We ran r2SCAN on HfCoGa [P-62m] and found that its vibrational free energy (50 K) is 30 meV/atom, its vibrational free energy (100 K) is 27 meV/atom, its vibrational free energy (200 K) is 8 meV/atom, its vibrational free energy (298 K) is -21 meV/atom, its vibrational free energy (600 K) is -154 meV/atom and its vibrational free energy (1000 K) is -390 meV/atom.
When the (100) face of SrCaZnAs2 [Cmc2_1] (terminated by SrCaZnAs2 over SrCaZnAs2) is calculated with r2SCAN+rVV10, the outer atoms move out from slab middle (Sr) is -0.06 Å, the outer atoms move out from slab middle (Ca) is -0.17 Å and the outer atoms move out from slab middle (Zn) is -0.16 Å.
When LaRhBi2 [P4/nmm] is calculated with r2SCAN+rVV10, the band centre from the Fermi level (filled shells, Bi 6s) is -11.10 eV, the electrons per atom (filled shells, Bi 6p) is 3.2 and the band centre from the Fermi level (filled shells, Bi 6p) is -2.85 eV.
When RbPaO3 [Pm-3m] is calculated with HSE06, the theoretical band gap is 4.97 eV.
When CsKZn2P2 [P-3m1] is calculated with PBEsol (remark: doubtful), the static dielectric constant is 12.9.
We ran r2SCAN+U on CoMn2SiO4 [Cm] and found that its highest phonon frequency is 943 cm-1, its highest longitudinal phonon frequency at gamma is 929 cm-1, its mean phonon frequency is 358 cm-1, its Debye temperature of the mean phonon frequency is 687 K, its widest phonon gap is 275 cm-1 and its zero point energy is 66.6 meV/atom.
We ran r2SCAN on amorphous Ni78Hf22 (remark: a learned potential made the glass; some cells are partly ordered) and found that its harmonic heat capacity (100 K) is 0.181 J/(g K), its harmonic heat capacity (150 K) is 0.230 J/(g K), its harmonic heat capacity (200 K) is 0.254 J/(g K), its harmonic heat capacity (250 K) is 0.267 J/(g K), its harmonic heat capacity (300 K) is 0.275 J/(g K) and its harmonic heat capacity (400 K) is 0.283 J/(g K).
We ran r2SCAN+U on Co(SO4)2 [P1] and found that its electrons per atom (filled shells, Co 3d) is 6.8, its band centre from the valence band top (filled shells, Co 3d) is -4.90 eV, its electrons per atom (filled shells, S 3p) is 1.2, its band centre from the valence band top (filled shells, S 3p) is -6.21 eV, its electrons per atom (filled shells, O 2p) is 4.8 and its band centre from the valence band top (filled shells, O 2p) is -3.17 eV.